| formula | space group | theory | result |
|---|---|---|---|
| LaNiCu | C2/m | DFT-r2SCAN | occupation n_3d per Cu atom 9.7; centre of gravity of the occupied Cu 3d states with respect to the Fermi energy -3.08 eV |
| rhombohedral IrRbTe2 | R-3m | r²SCAN+rVV10 | occupation n_5p per Te atom 4.4; normalized first moment of the occupied Te 5p projected density of states about the VBM -3.08 eV |
| Ir2TiAl | I4/mmm | DFT-r2SCAN | occupation n_5d per Ir atom 8.1; centre of gravity of the occupied Ir 5d states with respect to the Fermi energy -3.62 eV; occupation n_3d per Ti atom 2.8; centre of gravity of the occupied Ti 3d states with respect to the Fermi energy -3.30 eV; occupation n_3p per Al atom 2.4; centre of gravity of the occupied Al 3p states with respect to the Fermi energy -4.53 eV |
| albertiniite (FeSO3·3H2O) | - | r²SCAN+U+rVV10 | occupation n_3d per Fe atom 6.2; normalized first moment of the occupied Fe 3d projected density of states about the VBM -3.17 eV; occupation n_1s per H atom 0.4; normalized first moment of the occupied H 1s projected density of states about the VBM -8.81 eV; occupation n_3p per S atom 2.1; normalized first moment of the occupied S 3p projected density of states about the VBM -6.15 eV |
| orthorhombic AlCo2ScC | Cmcm | DFT-r2SCAN | occupation n_2p per C atom 3.3; centre of gravity of the occupied C 2p states with respect to the Fermi energy -4.21 eV |
| Ba4UPu3O12 | P-1 | r²SCAN+U | occupation n_6d per Pu atom 1.4; normalized first moment of the occupied Pu 6d projected density of states about the VBM -4.64 eV; occupation n_5f per Pu atom 5.0; normalized first moment of the occupied Pu 5f projected density of states about the VBM -1.74 eV; occupation n_2p per O atom 4.8; normalized first moment of the occupied O 2p projected density of states about the VBM -4.01 eV |
| W4MoCr | P4/mmm | DFT-r2SCAN | occupation n_5d per W atom 4.9; centre of gravity of the occupied W 5d states with respect to the Fermi energy -3.15 eV; occupation n_4d per Mo atom 5.2; centre of gravity of the occupied Mo 4d states with respect to the Fermi energy -3.15 eV; occupation n_3d per Cr atom 5.2; centre of gravity of the occupied Cr 3d states with respect to the Fermi energy -2.32 eV |
| Hg2GeSe4 | I-4 | r²SCAN+rVV10 | occupation n_5d per Hg atom 10; normalized first moment of the occupied Hg 5d projected density of states about the VBM -6.46 eV; occupation n_4s per Ge atom 1.3; normalized first moment of the occupied Ge 4s projected density of states about the VBM -9.64 eV; occupation n_4p per Ge atom 2.3; occupation n_4p per Se atom 4.6 |
| orthorhombic AlAu3Ca4 | Pmm2 | DFT-r2SCAN | occupation n_5d per Au atom 9.8; centre of gravity of the occupied Au 5d states with respect to the Fermi energy -4.89 eV; occupation n_3p per Al atom 3.0; centre of gravity of the occupied Al 3p states with respect to the Fermi energy -1.84 eV |
| Sb16Te3 | R-3m | r²SCAN+rVV10 | occupation n_5s per Sb atom 1.8; centre of gravity of the occupied Sb 5s states with respect to the Fermi energy -9.51 eV; occupation n_5p per Sb atom 3.1; centre of gravity of the occupied Sb 5p states with respect to the Fermi energy -3.58 eV; occupation n_5s per Te atom 1.9; centre of gravity of the occupied Te 5s states with respect to the Fermi energy -11.83 eV |
| tetragonal Ni14VGe | P4/mmm | DFT-r2SCAN | occupation n_4p per Ge atom 3.2; centre of gravity of the occupied Ge 4p states with respect to the Fermi energy -5.17 eV |
| orthorhombic AlMoHf | Amm2 | DFT-r2SCAN | occupation n_5d per Hf atom 2.9; centre of gravity of the occupied Hf 5d states with respect to the Fermi energy -1.85 eV; occupation n_4d per Mo atom 5.4; centre of gravity of the occupied Mo 4d states with respect to the Fermi energy -2.24 eV; occupation n_3p per Al atom 2.3; centre of gravity of the occupied Al 3p states with respect to the Fermi energy -3.22 eV |
| Zr3CuAl3Ge2 | P-62m | DFT-r2SCAN | occupation n_4d per Zr atom 3.3; centre of gravity of the occupied Zr 4d states with respect to the Fermi energy -2.56 eV; occupation n_3d per Cu atom 9.7; centre of gravity of the occupied Cu 3d states with respect to the Fermi energy -4.49 eV; occupation n_3p per Al atom 2.2; centre of gravity of the occupied Al 3p states with respect to the Fermi energy -4.12 eV |
| monoclinic BiLa5Te5 | C2/m | r²SCAN+rVV10 | occupation n_5d per La atom 2.0; occupation n_4f per La atom 0.2; centre of gravity of the occupied La 4f states with respect to the Fermi energy -2.36 eV; occupation n_6s per Bi atom 1.5; centre of gravity of the occupied Bi 6s states with respect to the Fermi energy -10.96 eV; occupation n_6p per Bi atom 3.7 |
| tetragonal TlSr4Sb3O | I4/mcm | r²SCAN+rVV10 | occupation n_6s per Tl atom 1.8; centre of gravity of the occupied Tl 6s states with respect to the Fermi energy -6.15 eV; occupation n_6p per Tl atom 1.7; centre of gravity of the occupied Tl 6p states with respect to the Fermi energy -3.58 eV; occupation n_5s per Sb atom 1.7; centre of gravity of the occupied Sb 5s states with respect to the Fermi energy -9.56 eV |
| trigonal Pu2NaCs3Br9 | P-3m1 | r²SCAN+U | occupation n_5p per Cs atom 6.0; centre of gravity of the occupied Cs 5p states with respect to the Fermi energy -10.20 eV; occupation n_6d per Pu atom 1.7; occupation n_5f per Pu atom 5.6; centre of gravity of the occupied Pu 5f states with respect to the Fermi energy -1.41 eV; occupation n_4p per Br atom 5.5 |
| tetragonal Na2CsSbS4 | I-42m | r²SCAN+rVV10 | occupation n_5p per Cs atom 6.0; normalized first moment of the occupied Cs 5p projected density of states about the VBM -6.73 eV; occupation n_5s per Sb atom 1.3; normalized first moment of the occupied Sb 5s projected density of states about the VBM -10.08 eV; occupation n_5p per Sb atom 2.5; occupation n_3p per S atom 4.9 |
| triclinic GaCo4 | P-1 | DFT-r2SCAN | occupation n_3d per Co atom 7.8; centre of gravity of the occupied Co 3d states with respect to the Fermi energy -2.75 eV; occupation n_4s per Ga atom 1.3; centre of gravity of the occupied Ga 4s states with respect to the Fermi energy -8.01 eV; occupation n_4p per Ga atom 2.8; centre of gravity of the occupied Ga 4p states with respect to the Fermi energy -4.45 eV |
| orthorhombic AlCu2BaSe4 | I222 | r²SCAN+rVV10 | occupation n_5p per Ba atom 6.0; centre of gravity of the occupied Ba 5p states with respect to the Fermi energy -12.10 eV; occupation n_3d per Cu atom 9.7; centre of gravity of the occupied Cu 3d states with respect to the Fermi energy -1.93 eV; occupation n_3p per Al atom 1.7; occupation n_4p per Se atom 4.9 |
| orthorhombic CoHf2Ge | Amm2 | DFT-r2SCAN | occupation n_4p per Ge atom 3.2; centre of gravity of the occupied Ge 4p states with respect to the Fermi energy -3.46 eV |
| monoclinic Bi2Pt3Sb2 | P21/c | DFT-r2SCAN | occupation n_5s per Sb atom 1.7; centre of gravity of the occupied Sb 5s states with respect to the Fermi energy -9.72 eV; occupation n_5p per Sb atom 3.2; centre of gravity of the occupied Sb 5p states with respect to the Fermi energy -3.82 eV |
| BaRh(SO4)2 | P-1 | DFT-r2SCAN | occupation n_2p per O atom 4.9; normalized first moment of the occupied O 2p projected density of states about the VBM -4.85 eV |